Task: estimate the r2SCAN+rVV10 result for CsAgBr2 (P4/nmm).
Answer: unit cell volume (Z = 2) 277.9 Å³

Q: What does PET-OMat-S (machine-learned potential) give for NiCr2Se4 (Fd-3m)?
A: The cell volume V (56 atoms) is 1092 Å³ and the volume per atom is 19.49 Å³.

Task: estimate the DFT (PBEsol) result for KMgPO4 (P21/c).
Answer: cell volume (56 atoms) 827.9 Å³

Task: estimate the revTPSS result for ZrPd3 (Pm-3m).
Answer: cell volume V (Z = 1) 62.89 Å³

Task: estimate the r2SCAN+rVV10 result for LaLuS2 (P4/mmm).
Answer: unit cell volume (Z = 1) 89.53 Å³ and volume per atom 22.38 Å³

Q: What does OFR2 give for AlInPSb (Cm)?
A: The unit cell volume is 427.0 Å³ and the number of atoms in the cell is 16.

Q: What does DFT (r2SCAN) give for Pd6Ge2P (P-62m)?
A: The cell volume V is 132.1 Å³, the number of atoms in the cell is 9 and the volume per atom is 14.68 Å³.

Q: What does PET-OMat-S (machine-learned potential) give for Mo2PtAg (Pmm2)?
A: The unit-cell volume is 63.23 Å³ and the number of atoms in the cell is 4.

Q: What does DFT (r2SCAN) give for Pb5ZnSTe5 (P3m1)?
A: The cell volume V (12 atoms) is 488.1 Å³.

Task: estimate the hybrid DFT (HSE06) result for Ga2PSb (R3m).
Answer: cell volume V (hexagonal axes, 24 atoms) 587.9 Å³

Q: What does DFT (r2SCAN) give for antiperovskite Tb3InN?
A: The conventional cell volume is 112.2 Å³ and the number of formula units Z is 1.

Task: estimate the DFT (r2SCAN) result for Sr2IrH5 (I4mm).
Answer: cell volume (16 atoms) 222.1 Å³

Q: What does DFT (r2SCAN) give for Na2Li3AuS3 (Aem2)?
A: The unit cell volume (36 atoms) is 688.0 Å³ and the volume per atom is 19.11 Å³.

Task: estimate the DFT (r2SCAN) result for LaN (R3m).
Answer: unit cell volume (hexagonal axes, Z = 3) 112.6 Å³ and volume per atom 18.76 Å³

Q: What does hybrid DFT (HSE06) give for CaB2O4 (Pbcn)?
A: The unit cell volume (28 atoms) is 312.2 Å³.

Task: estimate the AM05 result for MgAl2GeN4 (I-4).
Answer: cell volume V 179.4 Å³ and number of formula units Z 2